Simulation summary

Q: What does DFT-r2SCAN give for YAgPb (space group P-62m)?
A: The volume of the unit cell is 221.7 Å³, the number of atoms in the cell is 9 and the volume per atom is 24.63 Å³.

Task: estimate the DFT-r2SCAN result for Cs3TaTe4 (space group P-421c).
Answer: unit cell volume 793.3 Å³, number of formula units Z 2 and volume per atom 49.58 Å³

Q: What does r2SCAN+rVV10 give for Zr8In (space group Cmcm)?
A: The volume of the unit cell (Z = 4) is 825.8 Å³ and the volume per atom is 22.94 Å³.

Q: What does DFT-r2SCAN give for Na3Bi (space group P-3c1)?
A: The cell volume V is 736.9 Å³ and the number of formula units Z is 6.

Q: What does rVV10 give for Cr2Ga2Se5 (space group P-3m1)?
A: The cell volume V is 211.0 Å³ and the number of atoms in the cell is 9.

Task: estimate the DFT-r2SCAN result for Fe5O8 (space group C2/m).
Answer: volume of the conventional unit cell (26 atoms) 277.2 Å³

Q: What does vdW-DF3-opt1 give for Ag3Al2GaSe6 (space group C2)?
A: The unit-cell volume (Z = 2) is 585.7 Å³.

Q: What does DFT-r2SCAN give for LiBa2CuBi2 (space group P-6m2)?
A: The unit-cell volume is 191.7 Å³ and the number of atoms in the cell is 6.

Task: estimate the MACE-MPA-0 (machine-learned potential) result for Re4Fe2PtNi3 (space group P4mm).
Answer: cell volume 131.3 Å³ and number of formula units Z 1

Task: estimate the r2SCAN+rVV10 result for ReOF4 (space group C2/c).
Answer: volume of the unit cell 1308 Å³ and number of atoms in the cell 96

Task: estimate the optB88-vdW result for Sn3SiGe4 (space group P-43m).
Answer: conventional cell volume 226.9 Å³ and number of formula units Z 1

Task: estimate the DFT-r2SCAN result for RbZnCoH6 (space group P312).
Answer: cell volume V 102.1 Å³ and number of formula units Z 1

Q: What does DFT-r2SCAN give for W4Mo5Cr (space group P4/mmm)?
A: The unit cell volume (Z = 1) is 153.6 Å³.

Q: What does DFT-r2SCAN give for Be2GeO4 (space group Pnma)?
A: The cell volume (28 atoms) is 260.1 Å³.

Q: What does DFT-PBEsol give for NaLiNb2O6 (space group R3)?
A: The volume of the unit cell (hexagonal axes) is 356.9 Å³, the number of atoms in the cell is 30 and the volume per atom is 11.90 Å³.

Task: estimate the optB88-vdW result for NaLi2LaBi2 (space group P-3m1).
Answer: unit cell volume 156.8 Å³ and number of atoms in the cell 6

Task: estimate the r2SCAN+rVV10 result for Pb2ThXeO4 (space group P4/mmm).
Answer: volume of the conventional unit cell (Z = 1) 179.8 Å³ and volume per atom 22.48 Å³

Task: estimate the PET-OMat-S (machine-learned potential) result for RbZnSb (space group P-6m2).
Answer: unit-cell volume (Z = 1) 104.7 Å³ and volume per atom 34.91 Å³

Q: What does DFT-PBEsol give for LiGa3 (space group Pm-3m)?
A: The volume of the conventional unit cell is 63.69 Å³ and the number of atoms in the cell is 4.

Q: What does MACE-MPA-0 (machine-learned potential) give for Ga3AlO6 (space group R-3)?
A: The cell volume V (hexagonal axes) is 579.1 Å³ and the number of formula units Z is 6.

Q: What does DFT-PBE give for Hf2TaC3 (space group Immm)?
A: The unit-cell volume (12 atoms) is 145.1 Å³.

Q: What does PET-OMat-S (machine-learned potential) give for LaAg3Al2 (space group P6/mmm)?
A: The unit-cell volume is 123.1 Å³ and the number of atoms in the cell is 6.

Q: What does DFT-PBEsol give for cubic CsPbBr3?
A: The cell volume (Z = 1) is 210.9 Å³.

Task: estimate the MS2 result for TlTaS3 (space group Pnma).
Answer: unit cell volume (20 atoms) 466.8 Å³ and volume per atom 23.34 Å³